First-principles data

compound  space group  system  method  remark  result
ScY5N6  C2/m  -  HSE06 + spin-orbit coupling  -  intrinsic thermopower at 600 K with a scattering rate proportional to the density of states -599 uV/K; intrinsic thermopower at 900 K with a scattering rate proportional to the density of states -444 uV/K
NaCrCO7P  P21  -  r2SCAN+U  -  mean Cr spin moment together with the spin it induces in its surroundings 2 μ_B
AlSi2Te6  C2/c  -  HSE06  -  theoretical VBM–CBM gap 0.0 eV
Zn5SSe4  R3m  -2.4% biaxial strain in the (11-20) plane  GGA-PBEsol  doubtful  mean electronic dielectric constant ε_∞ 7.132; mean long-wavelength refractive index 2.671